Q: What does r²SCAN give for monoclinic AgSnVO$_5$ (C2/c, monoclinic)?
A: The formation energy from the elements is -1.83 eV/atom.

Task: estimate the PBEsol result for LaNiO6Cl (P312) (remark: not the ground state).
Answer: formation energy from the elements -0.90 eV/atom

Task: estimate the HSE06+D3 result for rhombohedral BiTi$_6$S$_{13}$Cl (R3, rhombohedral).
Answer: formation energy from the elements -1.26 eV/atom

Task: estimate the r²SCAN+U result for triclinic FeZrF$_6$ (P-1, triclinic).
Answer: formation energy from the elements -3.47 eV/atom

Task: estimate the LDA result for monoclinic SrMg$_3$ZnO$_5$ (Cm, monoclinic) (remark: doubtful: it includes the strain energy of another functional's geometry).
Answer: formation energy from the elements -2.77 eV/atom

Q: What does r²SCAN+U give for orthorhombic FeTi$_5$Sn$_2$O$_{16}$ (Pmmm, orthorhombic)?
A: The formation energy from the elements is -2.67 eV/atom.

Task: estimate the r²SCAN result for Fe2MnGa (Immm).
Answer: formation energy from the elements -0.06 eV/atom

Q: What does PBEsol give for trigonal Mg$_3$Be$_3$Se$_4$Te$_2$ (P3m1, trigonal)?
A: The formation energy from the elements is -0.75 eV/atom.

Task: estimate the r²SCAN result for hexagonal Zr$_5$CuSb$_3$ (P6$_3$/mcm, hexagonal).
Answer: formation energy from the elements -0.77 eV/atom

Task: estimate the r²SCAN result for rhombohedral In$_2$Ti$_5$N$_3$ (R-3m, rhombohedral).
Answer: formation energy from the elements -1.35 eV/atom

Q: What does vdW-DF3-opt2 give for tetragonal Zr$_2$Ag (I4/mmm, tetragonal)?
A: The formation energy from the elements is -0.13 eV/atom.

Task: estimate the optB86b-vdW result for tetragonal NdTe$_2$ (P4/nmm, tetragonal).
Answer: formation energy from the elements -1.31 eV/atom